DFT results

Within r²SCAN, tetragonal V₅MnRu₂ in #139 is found to have a g(E_F) of 0.57 per eV per atom. Within PBEsol, orthorhombic LaFeO3 in Pnma is found to have a net magnetization of 0.58 μB/atom. When it is measured, the saturation moment per atom is 0.0088 μB (orthorhombic perovskite, single crystal, in a saturating field, weak ferromagnetic moment of canted antiferromagnet). Within r²SCAN+rVV10, C8H4Br2O2 in C2/c is found to have a calculated minimum direct energy gap of 3.83 eV. Within r²SCAN+rVV10 with HSE06 band edges, a Ti(0001) contact to CuGaS₂(101) (remark: this method failed a lab check: a barrier's change between two metals on one substrate) is found to have an n-type Schottky barrier of 0.783 eV and a p-type Schottky barrier of 1.40 eV.